{"formula": "amorphous Mo58Ti16P14Nb12", "xc": "r2SCAN", "remark": "a learned potential made the glass", "vibrational entropy at 300 K [k_B per atom]": 3.70, "zero-point energy (ZPE) [meV/atom]": 35.9}
{"formula": "MoIr2Ga", "sg": "P4/mmm", "xc": "PBEsol+DMFT", "Sommerfeld constant [mJ/(mol K²)]": 3.928}
{"formula": "cobalt platinum germanide CoPtGe", "sg": "F-43m", "xc": "PBEsol+DMFT", "Sommerfeld constant [mJ/(mol K²)]": 5.376}
{"formula": "europium ruthenium boride EuRuB", "sg": "P4/nmm", "xc": "r2SCAN+rVV10", "E_above_hull [meV/atom]": 18, "cohesive energy [eV atom⁻¹]": 5.48, "Fermi-level density of states [per eV per atom]": 0.65, "Sommerfeld parameter γ from the bare DOS at EF [mJ/(mol K²)]": 4.56, "mass density [g/cm³]": 7.18}
{"formula": "holmium molybdenum sulfide HoMo6S8", "sg": "R-3", "xc": "r2SCAN", "E_above_hull [meV/atom]": 0.0, "Fermi-level density of states [per eV per atom]": 0.37, "Sommerfeld parameter γ from the bare DOS at EF [mJ/(mol K²)]": 13.1, "mass density [g/cm³]": 6.10}
{"formula": "V-Co-Ni compound VCoNi2", "sg": "Amm2", "xc": "r2SCAN", "E_above_hull [meV/atom]": 23, "cohesive energy [eV atom⁻¹]": 4.83, "Fermi-level density of states [per eV per atom]": 0.68, "Sommerfeld parameter γ from the bare DOS at EF [mJ/(mol K²)]": 6.36, "mass density [g/cm³]": 8.66}
{"formula": "Ni-Sn compound Ni8Sn", "sg": "I4/mmm", "case": "+3% biaxial (001) strain at constant perpendicular cell length", "xc": "PBEsol+DMFT", "Sommerfeld constant [mJ/(mol K²)]": 97.74}
{"formula": "Ba-Sn compound BaSn", "sg": "Cmcm", "xc": "a learned potential, harmonic, at constant volume, on a structure that the potential relaxed and DFT didn't", "constant-volume heat capacity CV at 298 K (MLIP, harmonic approximation) [J/(mol K)]": 49.0}
{"formula": "Ni5Ir2Zn", "sg": "Fmm2", "xc": "r2SCAN", "E_above_hull [meV/atom]": 39, "cohesive energy [eV atom⁻¹]": 4.91, "Fermi-level density of states [per eV per atom]": 1.12, "Sommerfeld parameter γ from the bare DOS at EF [mJ/(mol K²)]": 21.12, "mass density [g/cm³]": 12.98, "E_form (SOC) [eV atom⁻¹]": -0.045}
{"formula": "Zr-Rh compound Zr2Rh", "sg": "I4/mmm", "xc": "r2SCAN", "E_above_hull [meV/atom]": 0.0, "cohesive energy [eV atom⁻¹]": 6.20, "Fermi-level density of states [per eV per atom]": 0.73, "Sommerfeld parameter γ from the bare DOS at EF [mJ/(mol K²)]": 5.16, "mass density [g/cm³]": 8.20}
{"formula": "L12 CoNi3", "sg": "Pm-3m", "xc": "PBEsol+DMFT", "Sommerfeld constant [mJ/(mol K²)]": 114.04}
{"formula": "Cu4AgBi", "sg": "F-43m", "xc": "r2SCAN", "E_above_hull [meV/atom]": 131, "cohesive energy [eV atom⁻¹]": 3.32, "Fermi-level density of states [per eV per atom]": 0.16, "Sommerfeld parameter γ from the bare DOS at EF [mJ/(mol K²)]": 2.34, "mass density [g/cm³]": 10.51, "E_form (SOC) [eV atom⁻¹]": 0.159}
{"formula": "La-Au-Zn compound La2Au7Zn12", "sg": "P-3", "xc": "r2SCAN", "E_above_hull [meV/atom]": 48, "cohesive energy [eV atom⁻¹]": 2.75, "Fermi-level density of states [per eV per atom]": 0.40, "Sommerfeld parameter γ from the bare DOS at EF [mJ/(mol K²)]": 19.7, "mass density [g/cm³]": 10.41, "E_form (SOC) [eV atom⁻¹]": -0.411}
{"formula": "amorphous cobalt-zirconium-tantalum (83 at.% Co, 10 at.% Zr and 7 at.% Ta)", "xc": "r2SCAN", "remark": "a learned potential made the glass; some cells are partly ordered", "vibrational entropy at 300 K [k_B per atom]": 3.79, "zero-point energy (ZPE) [meV/atom]": 33.9}
{"formula": "barium palladium zinc silicide BaPdZnSi2", "sg": "I-4m2", "xc": "r2SCAN", "E_above_hull [meV/atom]": 68, "cohesive energy [eV atom⁻¹]": 3.88, "Fermi-level density of states [per eV per atom]": 0.38, "Sommerfeld parameter γ from the bare DOS at EF [mJ/(mol K²)]": 4.40, "mass density [g/cm³]": 6.06}
{"formula": "Al2CuGeO5", "sg": "P3m1", "xc": "PBEsol+DMFT", "Sommerfeld constant [mJ/(mol K²)]": 9.603}
{"formula": "Ta-Rh-Au compound Ta2Rh2Au", "sg": "P4/mbm", "xc": "r2SCAN", "E_above_hull [meV/atom]": 84, "cohesive energy [eV atom⁻¹]": 6.41, "Fermi-level density of states [per eV per atom]": 0.69, "Sommerfeld parameter γ from the bare DOS at EF [mJ/(mol K²)]": 8.15, "mass density [g/cm³]": 15.44, "E_form (SOC) [eV atom⁻¹]": -0.374}
{"formula": "Nb-Ir compound NbIr2", "sg": "I4/mmm", "xc": "PBEsol+DMFT", "Sommerfeld constant [mJ/(mol K²)]": 9.903}
{"formula": "tantalum vanadium silicide Ta2V3Si", "sg": "P63/mmc", "xc": "r2SCAN", "entropy of lattice vibrations at 50 K [J/(mol K)]": 12.6, "entropy of lattice vibrations at 100 K [J/(mol K)]": 49.2, "entropy of lattice vibrations at 200 K [J/(mol K)]": 120.6, "entropy of lattice vibrations at 298 K [J/(mol K)]": 172.8, "entropy of lattice vibrations at 600 K [J/(mol K)]": 271.8, "entropy of lattice vibrations at 1000 K [J/(mol K)]": 347.4}
{"formula": "Pd12ZnAl3", "sg": "P4/mmm", "xc": "r2SCAN", "E_above_hull [meV/atom]": 54, "cohesive energy [eV atom⁻¹]": 4.37, "Fermi-level density of states [per eV per atom]": 0.80, "Sommerfeld parameter γ from the bare DOS at EF [mJ/(mol K²)]": 29.9, "mass density [g/cm³]": 10.18}
{"formula": "B2 Co2 La1 O3 Y2", "sg": "I4/mmm", "xc": "PBEsol+DMFT", "Sommerfeld constant [mJ/(mol K²)]": 7.89}
{"formula": "Ti5Os4Be", "sg": "P4/mmm", "xc": "r2SCAN", "E_above_hull [meV/atom]": 13, "cohesive energy [eV atom⁻¹]": 6.66, "Fermi-level density of states [per eV per atom]": 0.15, "Sommerfeld parameter γ from the bare DOS at EF [mJ/(mol K²)]": 3.5, "mass density [g/cm³]": 11.76, "E_form (SOC) [eV atom⁻¹]": -0.682}
{"formula": "Sc2NiP2", "sg": "P63/mmc", "xc": "r2SCAN", "E_above_hull [meV/atom]": 19, "cohesive energy [eV atom⁻¹]": 5.32, "Fermi-level density of states [per eV per atom]": 0.35, "Sommerfeld parameter γ from the bare DOS at EF [mJ/(mol K²)]": 4.10, "mass density [g/cm³]": 4.29}
{"formula": "Nb-Co-Ir compound Nb2CoIr9", "sg": "P4/mmm", "xc": "r2SCAN", "E_above_hull [meV/atom]": 35, "cohesive energy [eV atom⁻¹]": 7.23, "Fermi-level density of states [per eV per atom]": 0.59, "Sommerfeld parameter γ from the bare DOS at EF [mJ/(mol K²)]": 16.7, "mass density [g/cm³]": 18.91, "E_form (SOC) [eV atom⁻¹]": -0.417}
{"formula": "LaY3Al8", "sg": "R3m", "xc": "r2SCAN", "E_above_hull [meV/atom]": 15, "cohesive energy [eV atom⁻¹]": 4.31, "Fermi-level density of states [per eV per atom]": 0.67, "Sommerfeld parameter γ from the bare DOS at EF [mJ/(mol K²)]": 19.1, "mass density [g/cm³]": 4.14}
{"formula": "Li-Ag-Al compound Li4AgAl", "sg": "Immm", "xc": "r2SCAN", "E_above_hull [meV/atom]": 0.0, "cohesive energy [eV atom⁻¹]": 2.29, "Fermi-level density of states [per eV per atom]": 0.28, "Sommerfeld parameter γ from the bare DOS at EF [mJ/(mol K²)]": 3.96, "mass density [g/cm³]": 2.82}
{"formula": "iridium nickel silicide Ir4NiSi2", "sg": "R-3m", "xc": "PBEsol+DMFT", "Sommerfeld constant [mJ/(mol K²)]": 10.339}
{"formula": "ScMgAu", "sg": "P-62m", "xc": "r2SCAN", "E_above_hull [meV/atom]": 22, "cohesive energy [eV atom⁻¹]": 3.70, "Fermi-level density of states [per eV per atom]": 0.79, "Sommerfeld parameter γ from the bare DOS at EF [mJ/(mol K²)]": 5.55, "mass density [g/cm³]": 7.34, "E_form (SOC) [eV atom⁻¹]": -0.681}
{"formula": "Zr-Mo-Cr compound ZrMoCr", "sg": "Imma", "xc": "r2SCAN", "E_above_hull [meV/atom]": 71, "cohesive energy [eV atom⁻¹]": 4.93, "Fermi-level density of states [per eV per atom]": 0.55, "Sommerfeld parameter γ from the bare DOS at EF [mJ/(mol K²)]": 3.90, "mass density [g/cm³]": 7.71}
{"formula": "titanium antimonide TiSb", "sg": "P213", "xc": "PBEsol+DMFT", "Sommerfeld constant [mJ/(mol K²)]": 3.626}
{"formula": "Cr-Rh-Al compound CrRh2Al8", "sg": "Immm", "xc": "r2SCAN", "E_above_hull [meV/atom]": 37, "cohesive energy [eV atom⁻¹]": 4.46, "Fermi-level density of states [per eV per atom]": 0.17, "Sommerfeld parameter γ from the bare DOS at EF [mJ/(mol K²)]": 4.4, "mass density [g/cm³]": 4.86}
{"formula": "pyrochlore Y2Mo2O7", "case": "-0.8% [001] uniaxial strain", "xc": "PBEsol+DMFT", "Sommerfeld constant [mJ/(mol K²)]": 138.1}